Calculated properties

According to DFT (r2SCAN), CaGaAs (calcium gallium arsenide) (Cmcm) has a solar absorptance of an opaque sample of 63 %, a T<sub>vis</sub> of a 10 nm film of 38 %, a width of the photon-energy range with hyperbolic dispersion of 0.00 eV and a mean interband ε″ (800–2500 nm) of 2.3.

At the r²SCAN+rVV10 level, Tl3BiTe (P21/m) shows a solar absorptance of an opaque sample of 46 %, a T<sub>vis</sub> of a 10 nm film of 17 %, a width of the photon-energy range with hyperbolic dispersion of 0.00 eV and a mean interband ε″ (800–2500 nm) of 17.

According to DFT (r2SCAN), Ca<sub>4</sub>AgAuN<sub>2</sub> (calcium silver gold nitride) (Amm2) has a solar absorptance of an opaque sample of 55 %, a T<sub>vis</sub> of a 10 nm film of 34 %, a width of the photon-energy range with hyperbolic dispersion of 0.56 eV and a mean interband ε″ (800–2500 nm) of 7.5.

According to DFT (r2SCAN), LiErGe (P-62m) has a solar absorptance of an opaque sample of 52 %, a T<sub>vis</sub> of a 10 nm film of 22 %, a width of the photon-energy range with hyperbolic dispersion of 0.00 eV and a mean interband ε″ (800–2500 nm) of 11.

According to r²SCAN+rVV10, Bi10Se3 (R-3m) has a solar absorptance of an opaque sample of 40 %, a T<sub>vis</sub> of a 10 nm film of 10 %, a width of the photon-energy range with hyperbolic dispersion of 0.00 eV and a mean interband ε″ (800–2500 nm) of 31.

According to r²SCAN+U, K<sub>3</sub>Mn<sub>2</sub>O<sub>8</sub> (potassium manganese oxide) (R-3m) has a solar absorptance of an opaque sample of 84 %, a T<sub>vis</sub> of a 10 nm film of 71 % and a mean interband ε″ (800–2500 nm) of 0.17.

According to DFT (r2SCAN), Y<sub>6</sub>C<sub>3</sub>OS<sub>2</sub> (C2/m) has a solar absorptance of an opaque sample of 68 %, a T<sub>vis</sub> of a 10 nm film of 49 %, a width of the photon-energy range with hyperbolic dispersion of 0.00 eV and a mean interband ε″ (800–2500 nm) of 7.4.

According to r²SCAN+rVV10, CuSbTe (Pnma) has a solar absorptance of an opaque sample of 57 %, a T<sub>vis</sub> of a 10 nm film of 31 %, a width of the photon-energy range with hyperbolic dispersion of 0.00 eV and a mean interband ε″ (800–2500 nm) of 12.

At the DFT (r2SCAN) level, LiPb<sub>2</sub>SbS<sub>4</sub> (Imma) shows a solar absorptance of an opaque sample of 55 %, a T<sub>vis</sub> of a 10 nm film of 22 %, a width of the photon-energy range with hyperbolic dispersion of 0.00 eV and a mean interband ε″ (800–2500 nm) of 6.3.

At the DFT (r2SCAN) level, CaTa4S8 (P63/mmc) shows a solar absorptance of an opaque sample of 70 %, a T<sub>vis</sub> of a 10 nm film of 63 %, a width of the photon-energy range with hyperbolic dispersion of 0.70 eV and a mean interband ε″ (800–2500 nm) of 2.2.